With DD-RSH-CAM, we obtain for a Se vacancy defect (VSe) in CdMg₂S₂Se [No. 36] a (2+/0) thermodynamic transition level above the valence band edge of 2.40 eV and a (2+/0) thermodynamic transition level below the conduction band edge of 1.88 eV.
With HSE, we obtain for a Pd self-interstitial (Pdᵢ) in GePdS₃ [No. 12] (remark: further charges may be stable) a (2+/+) thermodynamic transition level above the valence band edge of 0.11 eV, a (2+/+) thermodynamic transition level below the conduction band edge of 2.11 eV, a (+/0) thermodynamic transition level above the valence band edge of 1.08 eV and a (+/0) thermodynamic transition level below the conduction band edge of 1.15 eV.
Calculations on a F vacancy defect (VF) in rhombohedral FOSm with HSE (remark: further charges may be stable; 4f levels left out) yield a (+/0) thermodynamic transition level above the valence band edge of 4.87 eV, a (+/0) thermodynamic transition level below the conduction band edge of 1.37 eV, a (0/−) thermodynamic transition level above the valence band edge of 5.49 eV and a (0/−) thermodynamic transition level below the conduction band edge of 0.75 eV.
With HSE, we obtain for substitutional Nb on the Mo site (NbMo) in monoclinic HfMo₂O₈ [No. 15] a (2+/+) thermodynamic transition level above the valence band edge of 1.08 eV, a (2+/+) thermodynamic transition level below the conduction band edge of 3.29 eV, a (+/−) thermodynamic transition level above the valence band edge of 1.51 eV and a (+/−) thermodynamic transition level below the conduction band edge of 2.87 eV.